Q: What does r2SCAN+rVV10 give for rhombohedral zirconium telluride Zr₂Te₃ (R-3)?
A: The volume of the unit cell (hexagonal axes) is 850.5 Å³ and the number of formula units Z is 6.

Task: estimate the PBEsol result for orthorhombic cadmium vanadium oxide CdV₂O₄ (Cmcm) (remark: not the ground state).
Answer: volume of the unit cell (Z = 4) 278.1 Å³ and volume per atom 9.931 Å³

Task: estimate the LDA result for rhombohedral titanium nickel aluminum phosphide Ti₂Ni₂AlP (R3m).
Answer: volume of the unit cell (hexagonal axes) 247.2 Å³, number of atoms in the cell 18 and volume per atom 13.74 Å³

Task: estimate the MACE-MPA-0 (machine-learned potential) result for TiSi3O8 (Immm).
Answer: volume of the unit cell (24 atoms) 208.5 Å³

Task: estimate the r2SCAN result for Ba2Pd3In5 (Ibam).
Answer: volume of the unit cell 1042 Å³ and number of atoms in the cell 40

Q: What does PBE give for HfZr3C2N2 (C2)?
A: The volume of the unit cell is 199.7 Å³, the number of atoms in the cell is 16 and the volume per atom is 12.48 Å³.

Task: estimate the r2SCAN result for monoclinic SnPbCd₂Zn₄Te₈ (Pm).
Answer: volume of the unit cell 523.4 Å³ and number of formula units Z 1

Task: estimate the LDA result for orthorhombic NiCu intermetallic (Cmmm).
Answer: volume of the unit cell (4 atoms) 41.98 Å³

Q: What does PBEsol give for monoclinic BaSbO₃ (C2/m)?
A: The volume of the unit cell (20 atoms) is 301.2 Å³ and the volume per atom is 15.06 Å³.

Q: What does r2SCAN give for monoclinic Ti₁₅TeO₃₂ (Cm)?
A: The volume of the unit cell (Z = 2) is 1021 Å³.

Q: What does HSE06 give for tetragonal tin diselenide (SnSe₂) (I4/mcm)?
A: The volume of the unit cell (12 atoms) is 308.7 Å³.

Task: estimate the SevenNet-0 (machine-learned potential) result for tetragonal Cs₅AuS₂Se (P4/mmm).
Answer: volume of the unit cell 461.6 Å³ and number of formula units Z 1